First-principles data

Crystal & Symmetry & Case & Method & Remark & Result \\
\hline
KPt$_{4}$Cu & P$\bar{6}$m2 & - & DFT (r2SCAN) & - & volume 18.0 Å³/atom \\
PaRuPt$_{2}$ & P4/mmm & - & DFT (r2SCAN) & - & field gradient Vzz (Ru) -7.22 ×10²¹ V/m²; field gradient's asymmetry (Ru) 0.00; quadrupole coupling size (Ru) 80.3 MHz; highest NQR line (Ru) 24.1 MHz \\
CsCdInBr$_{2}$Cl$_{4}$ & C2 & - & LDA+U & - & volume 32.5 Å³/atom \\
TaSeO5 & P1 & holes & HSE06 + spin-orbit coupling & The holes are so heavy that they may hop rather than move in bands, which the calculation assumes & Seebeck coefficient at 600 K (doping 1e+18 per cm³) 778 μV/K; Seebeck coefficient at 600 K (doping 1e+19 per cm³) 580 μV/K; Seebeck coefficient at 600 K (doping 1e+20 per cm³) 381 μV/K; Seebeck coefficient at 600 K (doping 1e+21 per cm³) 180 μV/K \\